Simulation summary

[r2SCAN] TiMo4Co (C2/m): average distance from the Co site to its 14 nearest neighbors = 2.860 Å